Formula, Symmetry, Method, Volume of the unit cell [Å³], Number of atoms in the cell
Ge2SSe, I41/amd, PBEsol, 324.5, 16